Simulation summary

compound & symmetry & method & remark & result \\
\hline
PbZrO3 & R3c & r²SCAN & - & volume of the conventional unit cell (hexagonal axes) 437.1 Å³; number of formula units Z 6 \\
HfV$_{2}$SnS$_{8}$ & Pm & BEEF-vdW & doubtful: it relaxed to a cell whose proportions differ from the given one's by over 8% & unit cell volume 266.3 Å³; number of atoms in the cell 12 \\
Hg$_{3}$Zn$_{2}$Te$_{5}$ & R3m & r²SCAN & - & unit cell volume (hexagonal axes) 978.9 Å³; number of formula units Z 3 \\
La$_{2}$NiO$_{4}$ & I4/mmm & PBEsol & doubtful & volume of the conventional unit cell 181.0 Å³; number of atoms in the cell 14 \\